{"compound": "ScMg3Al5C6", "space_group": "Cm, #8", "method": "r2SCANh", "remark": "without LO-TO splitting", "highest optical phonon frequency at Γ [1/cm]": 735}
{"compound": "rock-salt ThSe(100)/tetragonal Ta3B2(110)", "method": "r2SCAN+rVV10", "W_sep [J/m2]": 3.09, "minimum interfacial distance [Å]": 2.43, "junction contact potential [eV]": -2.39}
{"compound": "TiMo6Cr", "space_group": "Cmmm, #65", "method": "SevenNet-0 (machine-learned potential)", "remark": "without LO-TO splitting", "highest optical phonon frequency at Γ [1/cm]": 236}
{"compound": "Ti3PtAu2BN2(0001) slab", "space_group": "P-3m1, #164", "method": "DFT-r2SCAN", "vacuum work function [eV]": 5.12}
{"compound": "Pb3Mg electrode on amorphous SiO2", "method": "r2SCAN with HSE06 band edges", "remark": "a learned potential made the glass; doubtful", "p-SBH [eV]": 5.509}
{"compound": "CrPd2Zn6", "space_group": "C2/m, #12", "system": "same cell size and shape as CrPd2Au6", "method": "DFT-PBEsol", "DOS near E_F (about ±0.2 eV) [states/eV per atom]": 0.405, "electron spin polarization in an energy window around E_F [%]": 9.50, "maximum site-projected spin moment [μB]": 3.485}
{"compound": "LiNb10O18", "space_group": "P21/c, #14", "method": "DFT-r2SCAN", "elastic stiffness C46 [GPa]": 23.5}
{"compound": "TiWCr4", "space_group": "F-43m", "method": "DFT-r2SCAN", "V_zz(Ti) [×10²¹ V/m²]": 0.00, "V_zz(W) [×10²¹ V/m²]": 0.00, "V_zz(Cr) [×10²¹ V/m²]": -2.06, "Cr-site field-gradient asymmetry parameter": 0.00, "size of the Cr NMR quadrupolar coupling C_Q [MHz]": 7.48, "position of the highest-frequency peak in the chromium NQR spectrum [MHz]": 3.74}
{"compound": "Sr2V0.75Ru0.25O4", "space_group": "I4/mmm, #139", "system": "configurationally random alloy", "method": "r2SCAN+U", "remark": "One of its two starts of the spins gave no result, and may have been far lower, so its energies are only upper limits", "mean first-shell distance R for V–O pairs [Å]": 1.93, "mean first-shell distance R for Ru–O pairs [Å]": 1.99}
{"compound": "SrCaGa", "space_group": "I4mm, #107", "method": "DFT-r2SCAN", "size of the Ca NMR quadrupolar coupling C_Q [MHz]": 0.769, "position of the highest-frequency peak in the calcium NQR spectrum [MHz]": 0.165, "V_zz(Ga) [×10²¹ V/m²]": -2.03, "Ga-site field-gradient asymmetry parameter": 0.00, "size of the Ga NMR quadrupolar coupling C_Q [MHz]": 8.38, "position of the highest-frequency peak in the gallium NQR spectrum [MHz]": 4.19}
{"compound": "orthorhombic Sr2PdO3(001)/tetragonal BaTiO3(210)", "method": "r2SCAN+rVV10", "W_sep [J/m2]": 1.17, "minimum interfacial distance [Å]": 1.96, "interface dipole [eV]": -1.59}
{"compound": "cubic CuCl(110)/cubic Si(110), fit 2", "method": "r2SCAN+rVV10", "W_sep [J/m2]": 1.55, "minimum distance across the interface [Å]": 2.13}
{"compound": "Y2Se2S", "space_group": "Immm, #71", "method": "r2SCAN+rVV10", "effective mass of electrons along the crystallographic a axis [m0]": 0.26, "effective electron mass in the c direction [m0]": 0.45, "effective electron mass in the b direction [m0]": 1.8}
{"compound": "Co5PtSe12", "space_group": "C2/m, #12", "method": "r2SCAN+rVV10", "mean Bader effective charge Q_B of Co [e]": 0.53, "mean Bader effective charge Q_B of Pt [e]": 0.11, "mean Bader effective charge Q_B of Se [e]": -0.23}
{"compound": "Ca4Au3Ge", "space_group": "I4/mmm, #139", "method": "DFT-r2SCAN", "K_0 [GPa]": 54}
{"compound": "Dy2GeAt2", "space_group": "R-3m", "method": "r2SCAN+rVV10", "remark": "4f levels left out", "hull distance [meV per atom]": 0.0, "D_calc [g/cc]": 8.11, "SOC-corrected formation energy [eV/atom]": -1.200}
{"compound": "Rb2KAlAs2", "space_group": "Ibam, #72", "method": "r2SCAN+rVV10 shifted to the HSE06 gap", "calculated absorption edge offset above E_g [eV]": 0.47, "direct-transition absorption onset at α = 10 × 10⁴ cm⁻¹ [eV]": 2.43, "α_dir(589 nm) [per μm]": 5.2, "ideal solar conversion efficiency of a 0.5 micron thick PV cell without phonon-assisted absorption [%]": 18.8}
{"compound": "LaPdGaAl2(010) slab", "space_group": "Imm2, #44", "system": "8.7 Å slab", "method": "r2SCAN+SOC", "DOS near E_F (about ±0.2 eV) [states/eV per atom]": 0.622}
{"compound": "AuIn3(100) slab", "space_group": "Pmmn, #59", "system": "10.4 Å slab", "method": "PET-OMat-S (machine-learned potential)", "surface energy σ [J/m2]": 0.46}
{"compound": "K2Se2O7", "space_group": "C2/c, #15", "method": "DFT-r2SCAN", "K 3p electron count per atom (filled states)": 6.0, "occupied K 3p band center relative to the valence band maximum [eV]": -10.33, "Se 4p electron count per atom (filled states)": 1.5, "occupied Se 4p band center relative to the valence band maximum [eV]": -4.88, "O 2p electron count per atom (filled states)": 4.9, "occupied O 2p band center relative to the valence band maximum [eV]": -1.86}
{"compound": "Cr2RuSe4", "space_group": "P-1, #2", "method": "DFT-r2SCAN", "elastic stiffness C11 [GPa]": 106, "elastic stiffness C12 [GPa]": -3.9, "elastic stiffness C13 [GPa]": 12.6, "elastic stiffness C22 [GPa]": 105, "elastic stiffness C23 [GPa]": 11.3, "elastic stiffness C33 [GPa]": 104}
{"compound": "Ni3CuSn2", "space_group": "P6/mmm, #191", "method": "DFT-PBEsol", "V/N [Å³/atom]": 15.7}
{"compound": "Fe3Co2Pt4", "space_group": "C2/m, #12", "method": "DFT-PBEsol", "DOS near E_F (about ±0.4 eV) [states/eV per atom]": 0.921, "electron spin polarization in an energy window around E_F [%]": -42.90, "maximum site-projected spin moment [μB]": 2.959}
{"compound": "TlAsO2", "space_group": "Cc", "method": "DFT-HSE06", "calculated minimum direct energy gap [eV]": 3.51}
{"compound": "ZnIn2Se3S", "space_group": "P1, #1", "method": "DFT-HSE06", "optical permittivity ε_opt": 6.24, "index of refraction": 2.50, "birefringence": 0.032, "reflectance in the transparent region below the gap": 0.183, "electronic polarizability [Å³ per formula unit]": 27.6}
{"compound": "Sc3Pt2Sn3", "space_group": "P31m, #157", "system": "neutral scandium-site vacancy, supercell size: 24 atoms, reference: pure elements", "method": "DFT-r2SCAN", "ΔE_f [eV]": 2.56}
{"compound": "Mg2ZrIr3", "space_group": "Cmmm", "method": "DFT-r2SCAN", "absorption cross section per unit volume of a small sphere in water from 400 to 700 nm [μm²/μm³]": 17, "absorption cross section per unit volume of a small sphere in water from 700 to 1350 nm [μm²/μm³]": 5.6}
{"compound": "Na2PtC2", "space_group": "P-3m1", "method": "r2SCAN+rVV10", "maximum directional lattice thermal conductivity at 300 K from the Boltzmann transport equation with r2SCAN [W/(m K)]": 22.79}
{"compound": "chalcopyrite CdSnAs2", "space_group": "I-42d", "system": "dilute Cu solute", "method": "r2SCAN+rVV10", "remark": "it replaces Cd; with a chemical potential of -0.52 eV for the replaced atom", "enthalpy of solution from the pure element [eV]": 0.41}
{"compound": "CuScTiS4", "space_group": "Imma, #74", "method": "DFT-r2SCAN", "real part of the dielectric function at 633 nm": 7.4, "imaginary dielectric function ε_2(633 nm)": 12}
{"compound": "Mg2CdZn2Se5", "space_group": "C2, #5", "method": "DFT-r2SCAN", "formation enthalpy [eV/atom]": -1.07}
{"compound": "Ta3MnRu2(110) slab", "space_group": "P4/mmm, #123", "system": "8.6 Å slab", "method": "DFT-r2SCAN", "mean nearest-neighbour (NN) spacing [Å]": 2.589, "film thickness (nucleus to nucleus) [Å]": 6.815, "minimum distance between any two atoms [Å]": 2.458}